Simulation summary

Formula & Space group & System & Method & Result \\
\hline
Sr2Ir3PdSb4 & P-4m2 & - & r2SCAN & reflectance (450 nm) 37 %; reflectance (550 nm) 41 %; reflectance (633 nm) 51 %; reflectance (650 nm) 55 % \\
Na4Pu3HfTe8 & R-3m, no. 166 & - & r²SCAN+rVV10 & magnetisation 0.37 T; spin polarisation at Fermi level 100 % \\
Ag2ZnGa3 & C2/m, no. 12 & - & r2SCAN & field gradient Vzz (Zn) -3.82 ×10²¹ V/m²; field gradient's asymmetry (Zn) 0.10; quadrupole coupling size (Zn) 11.3 MHz; highest NQR line (Zn) 3.38 MHz \\
NaScAt4 & P2/m, no. 10 & - & r²SCAN shifted to the HSE06 gap + SOC & theoretical onset above band gap 0.08 eV; onset of direct absorption at 10 per μm 2.50 eV; direct absorption at 589 nm 1.6 per μm; efficiency of an ideal solar cell 0.5 μm thick by direct absorption 29.1 % \\
K4Np3PuS8 & R-3m & - & r²SCAN+rVV10 & mean Bader basin volume (K) 21.0 Å³; mean Bader basin volume (Np) 21.2 Å³; mean Bader basin volume (Pu) 21.0 Å³; mean Bader basin volume (S) 32.9 Å³ \\
Sr4PbTe5 & I4/m, no. 87 & - & r²SCAN+rVV10 & bulk modulus 38 GPa \\
PdAu2Bi & P4/mmm & - & r2SCAN & resistivity times mean free path along worst axis 14.2 ×10⁻¹⁶ Ω m² \\
Hf6WSi & Pm-3, no. 200 & - & HSE06 & bulk modulus 117 GPa \\
Ti4GaC2As (11-20) surface & P-6m2, no. 187 & 6.2 Å film & r2SCAN & mean distance to the nearest neighbour 2.171 Å; distance between the film's outermost nuclei 5.439 Å; shortest distance between two atoms 1.992 Å \\
GaAl8 & I4/mmm & - & r2SCAN & volume 16 Å³/atom \\
CuBSeS & I212121 & temperature: 300 & r2SCAN & lattice thermal conductivity in its best direction at 300 K by the Boltzmann equation in r2SCAN 7.83 W/(m K); mean lattice thermal conductivity with one isotope of each element at 300 K by the Boltzmann equation in r2SCAN 7.11 W/(m K); share of the heat-carrying phonons' scattering that is by four-phonon collisions at 300 K by the Boltzmann equation in r2SCAN 7.2 %; free path beyond which half of the heat is carried at 300 K by the Boltzmann equation in r2SCAN 122.3 nm; lattice thermal conductivity along a at 300 K by the Boltzmann equation in r2SCAN 6.66 W/(m K); lattice thermal conductivity along b at 300 K by the Boltzmann equation in r2SCAN 6.32 W/(m K) \\
C12H9Cl2N5OZn2 & C2/c, no. 15 & - & r²SCAN+rVV10 shifted to the HSE06 gap & onset of direct absorption at 1 per μm 4.29 eV; theoretical onset above band gap 0.07 eV; onset of direct absorption at 10 per μm 4.67 eV; direct absorption at 589 nm 0.00 per μm; efficiency of an ideal solar cell 0.5 μm thick by direct absorption 0.0 % \\
CaGaTaO5 & C2/c & - & r2SCAN & electron Frohlich coupling 3.01; electron polaron binding 210 meV; electron polaron mass 1.7 m_e; hole Frohlich coupling 5.44; hole polaron binding 392 meV; mean longitudinal polar phonon 66 meV \\
Hf2Mn3Ir & R-3m, no. 166 & - & r2SCAN & theoretical band gap 0.0 eV \\
PtInSb & F-43m & - & r2SCAN & band centre from the Fermi level (filled shells, Sb 5s) -9.90 eV; electrons per atom (filled shells, Sb 5p) 3.2; band centre from the Fermi level (filled shells, Sb 5p) -4.23 eV \\
Li2Hf3N4 & R-3m, no. 166 & - & r2SCAN & shear modulus 145 GPa; Young's modulus 346 GPa \\
Cu3MnTe2S2 & Cmm2 & - & r2SCAN & resistivity times mean free path along worst axis 61.9 ×10⁻¹⁶ Ω m²; spin polarisation of current 86 % \\
Ca2Ni2Sn & Immm, no. 71 & - & r2SCAN & mean Bader charge (Ca) 1.32 e; mean Bader charge (Ni) -0.88 e; mean Bader charge (Sn) -0.87 e \\
Sc2BrCl2 & C2/m, no. 12 & - & r²SCAN+rVV10 & volume 25 Å³/atom \\
Hf3Mn2Rh & P4/mmm, no. 123 & - & r2SCAN & states at the Fermi level per eV per atom of its element (Hf 5d) 0.22; states at the Fermi level per eV per atom of its element (Mn 3d) 1.17; states at the Fermi level per eV per atom of its element (Rh 4d) 0.39 \\
C11H7Br2N5O6 & P-1 & - & r²SCAN + SOC & valence spin splitting 0.00 meV; valence spin splitting coefficient α 0.00 eV Å; conduction spin splitting 0.00 meV; conduction spin splitting coefficient α 0.00 eV Å \\
NaBiF6 & R-3 & - & r2SCAN & rms displacement along one axis at 0 K (Na) 0.070 Å; rms displacement along one axis at 0 K (Bi) 0.040 Å; rms displacement along one axis at 0 K (F) 0.077 Å \\
V2Te3 & C2/m & - & r²SCAN+rVV10 & shear modulus 17.0 GPa; Young's modulus 42.8 GPa; Poisson ratio 0.26; density 6.24 g/cm³; hydrostatic bulk modulus 25.2 GPa; universal anisotropy index 4.5 \\
Ta5S8 & C2/m, no. 12 & - & r²SCAN+rVV10 & barrier to sliding 1.95 meV/Å²; barrier to sliding, at the harder gap if there are two 1.95 meV/Å² \\